Simulation summary

LaPt₂/AlGaN₂ (0001) Schottky junction
functional: DFT-r2SCAN
interfacial energy: 1.28 J/m2

LaH₂/GaN (0001) Schottky junction
functional: DFT-r2SCAN
interfacial energy: 0.61 J/m2

NiGa/6H-SiC (0001) Schottky junction
functional: DFT-r2SCAN
interfacial energy: 1.76 J/m2

ScGa/GaAs (001) Schottky junction
functional: DFT-r2SCAN
interfacial energy: -0.43 J/m2